Calculated properties

crystal  space group  functional  interband ε2 at 3 eV  interband ε2 at 5 eV
tetragonal V₂Fe₃  No. 139  r2SCAN meta-GGA  26  8.5